| formula | theory | remark | result |
|---|---|---|---|
| barium oxide (100)/BaCu2O2 (001) interface | r2SCAN+rVV10 | - | work of separation 1.61 J/m^2; smallest cross-interface atomic separation 1.88 Å; dipole potential step across the interface -0.915 eV |
| platinum (111)/NdPt2 (111) interface | r2SCAN+rVV10 | - | work of separation 4.23 J/m^2; smallest cross-interface atomic separation 2.63 Å; contact potential V_c 2.21 eV |
| NbRh3 (111)/CaAg (010) interface | r2SCAN+rVV10 | - | work of separation 2.55 J/m^2; smallest cross-interface atomic separation 2.64 Å; contact potential V_c 2.36 eV |
| platinum (100)/MnGa (001) interface | r2SCAN+rVV10 | - | work of separation 6.12 J/m^2; smallest cross-interface atomic separation 2.66 Å |
| Pm-3m YbHg(110) on Pm-3m TiRu(110) | r2SCAN+rVV10 | - | work of separation 2.69 J/m^2; smallest cross-interface atomic separation 2.71 Å; contact potential V_c -1.33 eV |
| sodium bromide (110)/terbium oxytelluride (103) interface | r2SCAN+rVV10 | - | work of separation 0.452 J/m^2; smallest cross-interface atomic separation 2.37 Å; dipole potential step across the interface -0.632 eV |
| molybdenum diboride (10-14)/ditantalum silicide (101) interface | r2SCAN+rVV10 | - | work of separation 4.36 J/m^2; smallest cross-interface atomic separation 2.16 Å; contact potential V_c 0.68 eV |
| magnesium aluminate (111)/hexagonal gallium nitride (11-20) interface | r2SCAN+rVV10 | - | work of separation 1.96 J/m^2; smallest cross-interface atomic separation 1.79 Å; dipole potential step across the interface -1.84 eV |
| AuSn (10-10)/SrPd2 (100) interface | r2SCAN+rVV10 | - | work of separation 2.35 J/m^2; smallest cross-interface atomic separation 2.65 Å; contact potential V_c 1.16 eV |
| calcium fluoride (111)/MgAl2Se4 (0001) interface | r2SCAN+rVV10 | - | work of separation 0.337 J/m^2; smallest cross-interface atomic separation 3.30 Å; dipole potential step across the interface 0.278 eV |
| Fm-3m Co2FeAl(110) on Pnma P2O5(100) | r2SCAN+rVV10 | this method failed a lab check: work of separation | work of separation 0.24 J/m^2 |
| ceria (110)/copper gallium sulfide (110) interface | r2SCAN+rVV10 | - | work of separation 1.34 J/m^2; smallest cross-interface atomic separation 1.85 Å; dipole potential step across the interface -2.33 eV |
| Co2MnSi (110)/scandium arsenide (100) interface | r2SCAN+rVV10 | - | work of separation 2.24 J/m^2; smallest cross-interface atomic separation 2.38 Å; contact potential V_c 0.443 eV |
| Ti5Te4 (110)/AlB2-type yttrium disilicide (10-10) interface | r2SCAN+rVV10 | - | work of separation 0.909 J/m^2; smallest cross-interface atomic separation 2.51 Å; contact potential V_c -0.846 eV |
| Zr3O (10-11)/ZrPtGe (100) interface | r2SCAN+rVV10 | - | work of separation 3.33 J/m^2; smallest cross-interface atomic separation 2.56 Å; contact potential V_c -1.83 eV |